Calculated properties

compound	theory	remark	result
P-4m2 Ga2AsP(112) [zincblende (110)] on I41/amd TiO2(112), fit 2	r2SCAN+rVV10	-	W_sep 0.249 J/m^2; shortest film–substrate distance 1.66 Å; interface dipole Δ -0.719 eV
D0a Cu3Al(001) deposited on orthorhombic perovskite NaMgF3(010)	r2SCAN+rVV10	this method failed a lab check: work of separation	W_sep 0.71 J/m^2
cubic VN(100) deposited on cubic SrTiO3(100)	r2SCAN+rVV10	this method failed a lab check: work of separation	W_sep 2.12 J/m^2
cubic YbHg(100) deposited on tetragonal SrMoO4(001)	r2SCAN+rVV10	this method failed a lab check: work of separation	W_sep 1.55 J/m^2